Ag2BaGeS4 (I222) / r²SCAN / me*: 0.30 mₑ
C13H11ClCuN3 (Cmc21), vacancy on the copper sublattice, Δμ from equilibrium with the host's decomposition products / r2SCAN+rVV10 with HSE06 band edges (remark: further charges may be stable) / E_form at the VBM (q = -1): 1.91 eV
A15 AuV3, +2.4% equibiaxial strain in (001) / LDA (remark: without LO-TO splitting) / highest phonon wavenumber at q = 0 (without LO–TO splitting): 257 cm^-1
beta-Ag2CO3 / r²SCAN / average Bader charge of Ag: 0.68 e / average Bader charge of C: 2.34 e / average Bader charge of O: -1.23 e